Q: What does r2SCAN+U give for MnRhO4 (I41md)?
A: The mean Bader basin volume (Mn) is 6.7 Å³, the mean Bader basin volume (Rh) is 10.5 Å³ and the mean Bader basin volume (O) is 10.5 Å³.

Q: What does PET-MAD-S 1.6 (machine-learned potential) give for SrPd$_4$Ag (F$\bar{4}$3m) (remark: without LO-TO splitting)?
A: The highest zone-center phonon frequency is 269 cm⁻¹.

Q: What does MACE-MPA-0 (machine-learned potential) give for TiGe (P2$_1$3) (same cell size and shape as CrGe)?
A: The lowest optical phonon at the zone centre (negative if imaginary) is 113.4 cm⁻¹.

Task: estimate the a learned potential result for amorphous Ta41Si36Y13Ti10 oxynitride with 31% N.
Answer: density 5.466 g/cm³, number density 72.712 atoms/nm³ and mean coordination of the cations 5.020

Q: What does r2SCAN with HSE06 band edges give for Be vacancy in BeAs2 (C2/c) (site 8f at 0.08 0.19 0.08) (remark: further charges may be stable)?
A: The unpaired electrons (charge 0) is 0.00, the unpaired electrons (charge -1) is 1 and the unpaired electrons (charge -2) is 0.00.

Q: What does r²SCAN give for TiO (P$\bar{6}$2m)?
A: The net magnetic moment is 0.0 μB per atom.

Q: What does r²SCAN give for orthorhombic La$_4$Ni$_3$O$_{10}$ (Cmce)?
A: The formation energy is -2.7 eV per atom.

Task: estimate the SevenNet-0 (machine-learned potential) result for YSO (P1).
Answer: formation energy -2.4 eV per atom